Within r2SCAN, Sr2Pd2Ag (Immm) is found to have an ε2^inter(0.5 eV) of 19, an ε2^inter(0.75 eV) of 25, an ε2^inter(1 eV) of 26, an ε2^inter(1.25 eV) of 14, an ε2^inter(1.5 eV) of 13 and an ε2^inter(2 eV) of 9.5.
Li3AuHg2In3 (#189) was studied in r2SCAN, where its ε2^inter(0.5 eV) equals 55, its ε2^inter(0.75 eV) equals 38, its ε2^inter(1 eV) equals 34, its ε2^inter(1.25 eV) equals 37, its ε2^inter(1.5 eV) equals 32 and its ε2^inter(2 eV) equals 21.
Within r2SCAN, Ca3Sn2N2 (#139) is found to have an ε2^inter(3 eV) of 9.6 and an ε2^inter(5 eV) of 5.7.
SrLaPd2P2 (#164) was studied in r2SCAN, where its ε2^inter(0.5 eV) equals 19, its ε2^inter(0.75 eV) equals 12, its ε2^inter(1 eV) equals 7.4, its ε2^inter(1.25 eV) equals 8.1, its ε2^inter(1.5 eV) equals 11 and its ε2^inter(2 eV) equals 8.1.
Within r2SCAN, Ni2Rh4GaAl (#123) is found to have an ε2^inter(3 eV) of 13 and an ε2^inter(5 eV) of 5.7.
SrAuSn2 (Cmcm) was studied in r2SCAN, where its ε2^inter(0.5 eV) equals 34, its ε2^inter(0.75 eV) equals 24, its ε2^inter(1 eV) equals 16, its ε2^inter(1.25 eV) equals 21, its ε2^inter(1.5 eV) equals 19 and its ε2^inter(2 eV) equals 13.
Within r2SCAN, TmPtP (#187) is found to have an ε2^inter(0.5 eV) of 16, an ε2^inter(0.75 eV) of 22, an ε2^inter(1 eV) of 12, an ε2^inter(1.25 eV) of 4.2, an ε2^inter(1.5 eV) of 11 and an ε2^inter(2 eV) of 14.
Ba6Mg5Ag (Cmmm) was studied in r2SCAN, where its ε2^inter(0.5 eV) equals 40, its ε2^inter(0.75 eV) equals 28, its ε2^inter(1 eV) equals 19, its ε2^inter(1.25 eV) equals 10, its ε2^inter(1.5 eV) equals 7.9 and its ε2^inter(2 eV) equals 12.
Ta3Al2Si4 (C2) was studied in r2SCAN, where its ε2^inter(3 eV) equals 17 and its ε2^inter(5 eV) equals 20.
Within r2SCAN, CaRh2B2 (#139) is found to have an ε2^inter(3 eV) of 9.0 and an ε2^inter(5 eV) of 7.1.
Y2Pd4InSn (#164) was studied in r2SCAN, where its ε2^inter(3 eV) equals 9.3 and its ε2^inter(5 eV) equals 8.4.
Within r2SCAN, Y3SeS2 (P-3m1) is found to have an ε2^inter(0.5 eV) of 62, an ε2^inter(0.75 eV) of 15, an ε2^inter(1 eV) of 6.7, an ε2^inter(1.25 eV) of 4.2, an ε2^inter(1.5 eV) of 2.9 and an ε2^inter(2 eV) of 1.9.
Within r2SCAN, LaRhCuGaSn (#129) is found to have an ε2^inter(3 eV) of 8.2 and an ε2^inter(5 eV) of 7.3.
Sr2FeTcO6 (#87) was studied in r²SCAN+U, where its ε2^inter(0.5 eV) equals 1.8, its ε2^inter(0.75 eV) equals 0.39, its ε2^inter(1 eV) equals 0.12, its ε2^inter(1.25 eV) equals 0.03, its ε2^inter(1.5 eV) equals 0.75 and its ε2^inter(2 eV) equals 2.4.
ScPt5Ga (#123) was studied in r2SCAN, where its ε2^inter(3 eV) equals 22 and its ε2^inter(5 eV) equals 8.5.
Within r2SCAN, SrAgGa2Ge (Imm2) is found to have an ε2^inter(0.5 eV) of 34, an ε2^inter(0.75 eV) of 23, an ε2^inter(1 eV) of 23, an ε2^inter(1.25 eV) of 19, an ε2^inter(1.5 eV) of 22 and an ε2^inter(2 eV) of 21.
Within r2SCAN, Ti5Ir6Cu (#71) is found to have an ε2^inter(0.5 eV) of 27, an ε2^inter(0.75 eV) of 17, an ε2^inter(1 eV) of 21, an ε2^inter(1.25 eV) of 25, an ε2^inter(1.5 eV) of 28 and an ε2^inter(2 eV) of 30.
LaMgAg2Au4 (#166) was studied in r2SCAN, where its ε2^inter(3 eV) equals 6.7 and its ε2^inter(5 eV) equals 5.5.
Within r2SCAN, Sc4Bi2AsSe (#10) is found to have an ε2^inter(3 eV) of 12 and an ε2^inter(5 eV) of 8.5.
La3Ir2Ga3 (#63) was studied in r2SCAN, where its ε2^inter(0.5 eV) equals 85, its ε2^inter(0.75 eV) equals 52, its ε2^inter(1 eV) equals 35, its ε2^inter(1.25 eV) equals 25, its ε2^inter(1.5 eV) equals 21 and its ε2^inter(2 eV) equals 18.
SrMg2Zn2Si2 (#166) was studied in r2SCAN, where its ε2^inter(3 eV) equals 27 and its ε2^inter(5 eV) equals 6.2.
Within r2SCAN, CrMn2Ir (#123) is found to have an ε2^inter(3 eV) of 20 and an ε2^inter(5 eV) of 11.
Pd5GaP (#123) was studied in r2SCAN, where its ε2^inter(3 eV) equals 11 and its ε2^inter(5 eV) equals 5.5.
Within r²SCAN+rVV10, Ba2ScP2 (Ibam) is found to have an ε2^inter(3 eV) of 6.9 and an ε2^inter(5 eV) of 7.5.